Crystal & Space group & Theory & Result \\
\hline
NaIrP & P4/nmm, tetragonal & the bands' velocities (r²SCAN, with PBEsol's spin-orbit correction) & plasma energy ħω_p (r2SCAN) 3.54 eV \\
V2Ru2Ge & R-3m, rhombohedral & r²SCAN & plasma energy ħω_p (r2SCAN) 4.09 eV; r2SCAN resistivity of a square wire of width 8 nm at 300 K 26.7 μΩ·cm; ρph(77 K) from Ziman's formula with r2SCAN 1.79 μΩ·cm; Drude relaxation time at 300 K (r2SCAN) 16.5 fs; temperature coefficient of the phonon-limited resistivity at 300 K 0.390 % per K; ρ_max/ρ_min over crystal directions in r2SCAN 1.24 \\